Calculated properties

## monoclinic OsO4 in C2/c, #15, pressurized to 1.5 GPa
G0W0+BSE results
energy of the lowest bright exciton: 3.566 eV
onset of strong absorption (10 per μm): 4.617 eV
reflectance at 589 nm: 8.596 %
refractive index at 589 nm: 1.830